DFT results

[HSE] BaGeTeO6 in P-6c2, N incorporated on the O sublattice: charge-state transition level (0/+1) referenced to the VBM = 1.27 eV, charge-state transition level (0/+1) under the CBM = 3.68 eV, charge-state transition level (-1/0) referenced to the VBM = 2.88 eV, charge-state transition level (-1/0) under the CBM = 2.07 eV
[r²SCAN+U] Cs2KUBr6 in Fm-3m: nearest-neighbour bond length d(U–Br) = 2.90 Å, nearest-neighbour bond length d(K–Br) = 3.11 Å, nearest-neighbour bond length d(Cs–Br) = 4.25 Å
[r²SCAN] V2CuAl in P4/mmm: optical dielectric constant (real part, 633 nm) = 16, imaginary relative permittivity (2nk) at 633 nm = 22
[r²SCAN] SrGaGe3 in P21/m: mean atoms-in-molecules (AIM) basin volume for Sr = 19.2 Å^3, mean atoms-in-molecules (AIM) basin volume for Ga = 19.9 Å^3, mean atoms-in-molecules (AIM) basin volume for Ge = 26.9 Å^3
[r²SCAN+rVV10] Y4GaTe2Se in P2/m: λ_dip (reflectance) = 400 nm, reflectivity at the dip = 27 %
[r²SCAN] NbCr2/ZnO(000-1) Schottky junction: interfacial energy γ = -1.17 J m-2
[HSE] Mn4CrF10 in R-3m: calculated band gap E_g = 2.93 eV
[r²SCAN+SOC] rosiaite (lead metaantimonate), electron carriers: maximum power factor divided by relaxation time at 300 K = 2.7 ×10¹⁰ W/(m K² s), maximum power factor divided by relaxation time at 600 K = 7.2 ×10¹⁰ W/(m K² s), maximum power factor divided by relaxation time at 900 K = 13 ×10¹⁰ W/(m K² s)
[r²SCAN] Ca2In4Sn3 in C2/m: optical dielectric constant (real part, 633 nm) = -22, imaginary relative permittivity (2nk) at 633 nm = 24
[r²SCAN+rVV10] C4H10CuN12 in P2_1/c: elastic stiffness C46 = 2.6 GPa
[HSE] sphalerite-type cadmium telluride, Cl incorporated on the Te sublattice complexed with H at an interstitial site: pairing energy for Fermi energy at the valence band edge (> 0 is attractive) = -0.30 eV, pairing energy for Fermi energy at mid-gap (> 0 is attractive) = 0.00 eV, pairing energy for Fermi energy at the conduction band edge (> 0 is attractive) = 1.16 eV, pairing energy for neutral pair from neutral constituents (> 0 is attractive) = 1.51 eV
[r²SCAN+rVV10 with HSE06 band edges] orthorhombic GeAsSe(001) on a rhombohedral BaTiF6(10-10) substrate: VBO (GeAsSe relative to BaTiF6) = 4.48 eV, CBO (GeAsSe relative to BaTiF6) = 0.122 eV
[r²SCAN+rVV10] La(H2PO2)3·H2O(1-10) in P-1, H termination above H2O, PO, 2 H, O, PO, H, LaP and 2 O, from the bulk band edges: E_vac − E_CBM = 1.41 eV
[r²SCAN+rVV10] C28H38Br2Cu2N2P2PtS2 in P-1: nearest-neighbour bond length d(Pt–C) = 1.99 Å, nearest-neighbour bond length d(Cu–Br) = 2.40 Å
[OFR2] Zr2Sn in I4/mcm: D(E) averaged from about 0.2 eV below to about 0.2 eV above E_F = 0.471 states/eV per atom
[r²SCAN+rVV10] C19H24Cl2N2O9 in P1: elastic stiffness C45 = 1.6 GPa, elastic stiffness C46 = 0.5 GPa, elastic stiffness C56 = 2.2 GPa